Computed values

PET-OMat-S (machine-learned potential) predicts that NiTi₂ (I4/mcm) has an elastic stiffness coefficient c11 of 132.4 GPa, an elastic stiffness coefficient c12 of 157.7 GPa, an elastic stiffness coefficient c13 of 93.23 GPa, an elastic stiffness coefficient c33 of 190.9 GPa and an elastic stiffness coefficient c44 of 11.94 GPa. DFT-r2SCAN predicts that AlCuSrS₃ (P2₁/m) has a C46 of 1.7 GPa.